Task: estimate the PBEsol result for Cd4Cu4S7Se (#156).
Answer: unit-cell volume 330.9 Å³, number of atoms in the cell 16 and volume per atom 20.68 Å³

Task: estimate the HSE06+D3 result for Ag2CdSiTe4 (#121).
Answer: unit-cell volume 479.0 Å³ and number of atoms in the cell 16

Q: What does r2SCAN give for Sr3HfTi2O9 (#123)?
A: The unit-cell volume is 189.8 Å³, the number of atoms in the cell is 15 and the volume per atom is 12.65 Å³.

Task: estimate the SevenNet-0 (machine-learned potential) result for Sc2SnC (#166).
Answer: unit-cell volume (hexagonal axes, 12 atoms) 221.3 Å³

Task: estimate the r²SCAN+D4 result for Ba2SeH2 (#164).
Answer: unit-cell volume 135.6 Å³ and number of formula units Z 1

Task: estimate the r2SCAN result for TiNi2Zn (#225).
Answer: unit-cell volume 196.3 Å³ and number of atoms in the cell 16

Q: What does PBE+D3(BJ) give for ScInTe3 (P3m1)?
A: The unit-cell volume is 167.8 Å³ and the number of formula units Z is 1.

Task: estimate the r2SCAN result for Hf6C5N (#164) (remark: doubtful).
Answer: unit-cell volume (Z = 1) 147.7 Å³ and volume per atom 12.30 Å³

Task: estimate the MACE-MPA-0 (machine-learned potential) result for La2RhFeSi4 (#6).
Answer: unit-cell volume (Z = 1) 148.7 Å³

Q: What does r2SCAN give for Sr3Ir2Zn3 (Cmcm)?
A: The unit-cell volume is 774.1 Å³ and the number of atoms in the cell is 32.

Task: estimate the PBE result for GaAlP2 (P3m1).
Answer: unit-cell volume 83.45 Å³ and number of formula units Z 1

Task: estimate the PBEsol result for SrTeO3 (P21/c).
Answer: unit-cell volume 336.1 Å³, number of atoms in the cell 20 and volume per atom 16.80 Å³

Task: estimate the r2SCAN result for ZrWC2 (Pmm2).
Answer: unit-cell volume 47.56 Å³ and number of formula units Z 1

Task: estimate the r²SCAN+U result for Na3Fe(AsO4)(BO3) (#11).
Answer: unit-cell volume 318.5 Å³ and number of formula units Z 2

Task: estimate the r2SCAN result for NiPt5Bi (#123).
Answer: unit-cell volume (Z = 1) 120.4 Å³

Task: estimate the HSE06 result for BaSr2GaO4F (#140).
Answer: unit-cell volume 547.1 Å³ and number of formula units Z 4

Q: What does r²SCAN+D3(BJ) give for RbKAuAs (#11)?
A: The unit-cell volume is 241.6 Å³ and the number of atoms in the cell is 8.

Task: estimate the HSE06+D3(BJ) result for PS2 (P21).
Answer: unit-cell volume (24 atoms) 495.8 Å³

Task: estimate the PBE result for Ho2Mn3Os (#40).
Answer: unit-cell volume (Z = 4) 410.6 Å³ and volume per atom 17.11 Å³

Task: estimate the PBEsol result for Ag4Cd2Ge2SeSTe6 (#6).
Answer: unit-cell volume 466.6 Å³, number of formula units Z 1 and volume per atom 29.16 Å³

Task: estimate the HSE06 result for SnSi3Ge3C (#8).
Answer: unit-cell volume (Z = 2) 312.2 Å³

Task: estimate the HSE06 result for BaCaCuAl (#160).
Answer: unit-cell volume (hexagonal axes) 413.4 Å³ and number of atoms in the cell 12

Q: What does r²SCAN+rVV10 give for BiAlHf2Ti4O16 (#13)?
A: The unit-cell volume is 505.0 Å³ and the number of formula units Z is 2.

Task: estimate the r2SCAN result for V2CrC2 (#36).
Answer: unit-cell volume (20 atoms) 189.0 Å³ and volume per atom 9.451 Å³

Task: estimate the PBE result for SmNi2Ge2 (#129).
Answer: unit-cell volume (Z = 2) 165.4 Å³

Q: What does MEAM (force field) give for bcc Fe (Im-3m)?
A: The unit-cell volume is 23.48 Å³ and the number of atoms in the cell is 2.

Task: estimate the r2SCAN result for Zr2GaB (#166).
Answer: unit-cell volume (hexagonal axes) 212.6 Å³ and number of atoms in the cell 12

Q: What does MACE-MPA-0 (machine-learned potential) give for Mg3Zn3SSe2Te3 (#6)?
A: The unit-cell volume is 335.4 Å³, the number of formula units Z is 1 and the volume per atom is 27.95 Å³.

Task: estimate the rSCAN result for ScRh (R-3m).
Answer: unit-cell volume (hexagonal axes, 6 atoms) 99.52 Å³ and volume per atom 16.59 Å³

Q: What does r²SCAN+rVV10 give for BiO(HCO3) (#14)?
A: The unit-cell volume is 302.4 Å³, the number of atoms in the cell is 28 and the volume per atom is 10.80 Å³.

Task: estimate the r2SCAN result for Hf2TiAl (#139).
Answer: unit-cell volume (Z = 2) 153.4 Å³

Task: estimate the SevenNet-l3i5 (machine-learned potential) result for Cs2TeCl4Br2 (#139).
Answer: unit-cell volume (18 atoms) 669.5 Å³